Calculated properties

r²SCAN gives Cu$_{2}$GeSe$_{2}$S in Cc a volume of the conventional unit cell of 490.1 Å³, a number of formula units Z of 4 and a volume per atom of 20.42 Å³. r²SCAN gives LaNi$_{3}$Zn$_{2}$ in P6/mmm a volume of the conventional unit cell (Z = 1) of 91.39 Å³. r²SCAN predicts that Zr$_{2}$TaCo$_{2}$ in Immm has a volume of the conventional unit cell (10 atoms) of 168.5 Å³. r2SCAN+U gives BeCrP2O7 in P21 a volume of the conventional unit cell (Z = 2) of 260.5 Å³. HSE predicts that Sr$_{2}$CrWO$_{6}$ double perovskite in I4/m has a volume of the conventional unit cell of 240.0 Å³ and a number of formula units Z of 2. GGA-PBEsol gives FeNi in Pm-3m a volume of the conventional unit cell of 22.27 Å³ and a number of formula units Z of 1. DFT-LDA predicts that Sc$_{4}$CPb$_{2}$ in I4/mmm has a volume of the conventional unit cell of 284.4 Å³ and a number of formula units Z of 2. r²SCAN gives MgPbBeSnTe$_{4}$ in P2/m a volume of the conventional unit cell of 224.4 Å³ and a number of atoms in the cell of 8. PBE+U gives Gd3NdCu2Si6 in P6/mmm a volume of the conventional unit cell (12 atoms) of 234.8 Å³ and a volume per atom of 19.57 Å³. r2SCAN+rVV10 predicts that Na2Ca2Th3N6 in R-3m has a volume of the conventional unit cell (hexagonal axes) of 636.5 Å³ and a number of formula units Z of 3. rev-vdW-DF2 gives LaTi$_{2}$Al$_{20}$ in Fd$\bar{3}$m a volume of the conventional unit cell (184 atoms) of 3191 Å³. r²SCAN predicts that URh2Ge2 in P4/nmm has a volume of the conventional unit cell of 178.3 Å³, a number of atoms in the cell of 10 and a volume per atom of 17.83 Å³. r2SCAN+rVV10 predicts that BiAuS$_{2}$ in P2/c has a volume of the conventional unit cell of 212.7 Å³ and a number of atoms in the cell of 8. r²SCAN predicts that NaCoTiO$_{4}$ in P$\bar{1}$ has a volume of the conventional unit cell of 318.9 Å³, a number of formula units Z of 4 and a volume per atom of 11.39 Å³. LAK predicts that La$_{3}$TlC in Pm$\bar{3}$m has a volume of the conventional unit cell (Z = 1) of 151.6 Å³. PET-OMat-S (machine-learned potential) predicts that Al$_{2}$GaAs$_{3}$ in Imm2 has a volume of the conventional unit cell of 283.6 Å³, a number of formula units Z of 2 and a volume per atom of 23.63 Å³.